DFT results

Cs2CuCdCl6 [I4/mmm] by r²SCAN + spin-orbit coupling -> orbital moment μ_L of Cu for spins parallel to the c axis 0.074 μ_B, Cu orbital moment for magnetization along [1 −1 0] 0.025 μ_B
Bi2WO4(TeO3)2 [#15], V_Bi defect, under the most favorable growth conditions for the defect by r²SCAN+rVV10 with HSE06 band edges (remark: further charges may be stable) -> formation energy (charge +2, Fermi level at VBM) 3.44 eV, formation energy (charge +1, Fermi level at VBM) 3.85 eV, formation energy (charge 0, Fermi level at VBM) 5.00 eV, formation energy (charge -1, Fermi level at VBM) 5.87 eV, formation energy (charge -3, Fermi level at VBM) 7.91 eV